LDA predicts that PbSiCSn in Cm has a conventional cell volume (Z = 6) of 514.8 Å³.

r2SCAN predicts that CaPd5 in P6/mmm has a cell volume V of 107.4 Å³ and a number of atoms in the cell of 6.

HISS gives PbIrF₆ in R3̄ (remark: doubtful: it relaxed to a cell whose proportions differ from the given one's by over 8%) a conventional cell volume (hexagonal axes, Z = 3) of 457.9 Å³.

MACE-MPA-0 (machine-learned potential) predicts that ScMnFeCo₃ in R3m has a cell volume (hexagonal axes, 18 atoms) of 238.5 Å³ and a volume per atom of 13.25 Å³.

MACE-MPA-0 (machine-learned potential) predicts that MgCd₂MnS₄ in Pm has a cell volume of 195.3 Å³ and a number of atoms in the cell of 8.

LDA predicts that CsBaInTe3 in P21/m has a cell volume V of 487.9 Å³ and a number of formula units Z of 2.

PBEsol predicts that Ti3Pt4Bi4 in I-42m has a unit cell volume (22 atoms) of 494.0 Å³.

r2SCAN+U predicts that La2Be2MnO7 in P21212 has a cell volume V of 293.3 Å³, a number of formula units Z of 2 and a volume per atom of 12.22 Å³.

r2SCAN+U predicts that Cu₂NiO₄ in I4₁/a has a cell volume V (28 atoms) of 269.4 Å³ and a volume per atom of 9.620 Å³.

r2SCAN predicts that Ba₂Bi₂OSe₄ in P4/mmm has a unit cell volume of 256.9 Å³ and a number of atoms in the cell of 9.

PET-MAD-S 1.6+D3(BJ) (machine-learned potential) gives PbHg₃Te₄ in P4̄3m a unit cell volume of 302.9 Å³ and a number of formula units Z of 1.

PBE predicts that Sm₂Cu₉Mn₃P₇ in Pm has a cell volume (21 atoms) of 301.6 Å³.

r2SCAN gives LiTlSb in F-43m a cell volume (Z = 4) of 294.7 Å³ and a volume per atom of 24.56 Å³.

r2SCAN+SOC gives PtLi₂Cu₄ in I4/mmm a volume of the unit cell of 189.1 Å³, a number of formula units Z of 2 and a volume per atom of 13.51 Å³.

r2SCAN+D3(BJ) gives Sr₂LaNbO₆ in I4/m a cell volume of 301.1 Å³ and a number of formula units Z of 2.

HSE06 gives Y₃Zn₂Si in P4/mmm a volume of the conventional unit cell of 135.0 Å³ and a number of atoms in the cell of 6.